Simulation summary

At the DFT (r2SCAN) level, HfNbWFe$_{3}$ (R3m) shows a magnetic moment of 0.00 μB/atom. According to r2SCAN+U, VO(SeO3) (P21/c) (remark: the magnetic order is undecided) has a magnetic moment of 0.17 μB/atom. According to r2SCAN+rVV10, EuSr$_4$Cl$_{10}$ (I4/mmm) has a magnetic moment of 0.47 μB/atom. At the DFT (r2SCAN) level, VMgLa$_2$N (P4/mmm) shows a magnetic moment of 0.00 μB/atom. At the r2SCAN+U level, MnTi$_3$Sn$_2$P$_6$O$_{24}$ (R3) shows a magnetic moment of 0.14 μB/atom. At the DFT (r2SCAN) level, Li6U2ZrN6 (P-31m) shows a magnetic moment of 0.00 μB/atom. At the DFT (r2SCAN) level, Zn$_2$Co$_5$Fe (I4/mmm) shows a magnetic moment of 1.37 μB/atom. At the r2SCAN+rVV10 level, WTi$_2$O$_7$ (P2$_1$/m) shows a magnetic moment of 0.00 μB/atom.